* NiCoTe4 (space group C2/m): r2SCAN+rVV10 single-layer thickness (outermost atoms, center to center) 2.86 Å, relaxation strain of the exfoliated layer -4.3 %, repeat distance per layer in the bulk 5.38 Å, shortest interatomic distance between layers 3.56 Å
* Ga2Te5 (space group C2/m): r2SCAN+rVV10 single-layer thickness (outermost atoms, center to center) 4.08 Å, relaxation strain of the exfoliated layer -0.5 %, repeat distance per layer in the bulk 6.65 Å, shortest interatomic distance between layers 3.99 Å
* Ba3SrPt2 (space group C2/m): r2SCAN+rVV10 single-layer thickness (outermost atoms, center to center) 3.46 Å, repeat distance per layer in the bulk 7.30 Å, shortest interatomic distance between layers 4.73 Å
* CuI (space group P3m1): r2SCAN+rVV10 single-layer thickness (outermost atoms, center to center) 3.81 Å, relaxation strain of the exfoliated layer 0.0 %, repeat distance per layer in the bulk 7.20 Å, shortest interatomic distance between layers 4.13 Å
* Ca2RuGa (space group R3m): r2SCAN+rVV10 single-layer thickness (outermost atoms, center to center) 3.67 Å, relaxation strain of the exfoliated layer 0.7 %, repeat distance per layer in the bulk 7.21 Å, shortest interatomic distance between layers 4.18 Å